Calculated properties

At the optB86b-vdW level, Ca2In3I7 (Immm) shows a conventional cell volume of 985.2 Å³, a number of atoms in the cell of 24 and a volume per atom of 41.05 Å³. At the r²SCAN+rVV10 level, SnHfO3 (R3m) shows a conventional cell volume (hexagonal axes) of 213.1 Å³ and a number of formula units Z of 3.